Computed values

Task: estimate the PET-OMat-S (machine-learned potential) result for CuPtBiS3 [P212121].
Answer: volume of the unit cell 496.3 Å³, number of atoms in the cell 24 and volume per atom 20.68 Å³

Q: What does PBEsol+D3 give for wurtzite MgSe [P6_3mc]?
A: The volume of the unit cell is 101.3 Å³ and the number of formula units Z is 2.

Q: What does MACE-MPA-0 (machine-learned potential) give for Nb3W3Ge2Si [P-62m]?
A: The volume of the unit cell (Z = 1) is 143.5 Å³.

Task: estimate the PET-MAD-S 1.6 (machine-learned potential) result for SrCaLi [P4/nmm].
Answer: volume of the unit cell 243.1 Å³ and number of atoms in the cell 6

Q: What does r²SCAN give for Li2BaP2 [I4/mmm]?
A: The volume of the unit cell (10 atoms) is 199.9 Å³.

Task: estimate the MACE-MPA-0 (machine-learned potential) result for MnGe4 [Im-3m].
Answer: volume of the unit cell (10 atoms) 186.3 Å³ and volume per atom 18.63 Å³

Task: estimate the PET-OMAD-S (machine-learned potential) result for Ga4SiO8 [C2/m].
Answer: volume of the unit cell (Z = 2) 274.1 Å³ and volume per atom 10.54 Å³

Task: estimate the GGA-PBEsol result for CsRb2CdF5 [Immm].
Answer: volume of the unit cell 372.3 Å³ and number of atoms in the cell 18